{"formula": "TiNiRhGe", "sg": "I-4m2, No. 119", "xc": "DFT (r2SCAN)", "λ at the reflectance dip [nm]": 410, "reflectance at the dip [%]": 50}
{"formula": "ScRh2Si", "sg": "I4/mmm, No. 139", "xc": "DFT (r2SCAN)", "λ at the reflectance dip [nm]": 390, "reflectance at the dip [%]": 40}
{"formula": "LaTiIr2Zn", "sg": "I-4m2", "xc": "DFT (r2SCAN)", "λ at the reflectance dip [nm]": 520, "reflectance at the dip [%]": 51}
{"formula": "KZr2Se6", "sg": "Immm, No. 71", "xc": "r²SCAN+rVV10", "λ at the reflectance dip [nm]": 400, "reflectance at the dip [%]": 26}
{"formula": "TaFeRu2", "sg": "Fm-3m, No. 225", "xc": "DFT (r2SCAN)", "λ at the reflectance dip [nm]": 540, "reflectance at the dip [%]": 49}
{"formula": "Heusler Ni2MnSb", "sg": "Fm-3m", "xc": "DFT (r2SCAN)", "λ at the reflectance dip [nm]": 620, "reflectance at the dip [%]": 38}
{"formula": "Fe5Co3", "sg": "Immm, No. 71", "xc": "DFT (r2SCAN)", "λ at the reflectance dip [nm]": 480, "reflectance at the dip [%]": 50}
{"formula": "NiSiAsO", "sg": "P4/nmm", "xc": "DFT (r2SCAN)", "λ at the reflectance dip [nm]": 420, "reflectance at the dip [%]": 43}
{"formula": "LaNiPdAl", "sg": "P63mc, No. 186", "xc": "DFT (r2SCAN)", "λ at the reflectance dip [nm]": 650, "reflectance at the dip [%]": 50}
{"formula": "InTa2S6", "sg": "P-3m1, No. 164", "xc": "DFT (r2SCAN)", "λ at the reflectance dip [nm]": 660, "reflectance at the dip [%]": 34}
{"formula": "LaMg2Al2", "sg": "I4/mmm, No. 139", "xc": "DFT (r2SCAN)", "λ at the reflectance dip [nm]": 490, "reflectance at the dip [%]": 55}
{"formula": "MgMoB4", "sg": "Immm", "xc": "DFT (r2SCAN)", "λ at the reflectance dip [nm]": 440, "reflectance at the dip [%]": 32}
{"formula": "MgRhAgIn", "sg": "F-43m, No. 216", "xc": "DFT (r2SCAN)", "λ at the reflectance dip [nm]": 470, "reflectance at the dip [%]": 31}
{"formula": "SrSbAs", "sg": "Pm, No. 6", "xc": "r²SCAN+rVV10", "λ at the reflectance dip [nm]": 540, "reflectance at the dip [%]": 39}
{"formula": "pyrochlore Eu2Ru2O7", "xc": "DFT (r2SCAN)", "λ at the reflectance dip [nm]": 500, "reflectance at the dip [%]": 21}
{"formula": "NbRhPtZn", "sg": "I-4m2, No. 119", "xc": "DFT (r2SCAN)", "λ at the reflectance dip [nm]": 650, "reflectance at the dip [%]": 51}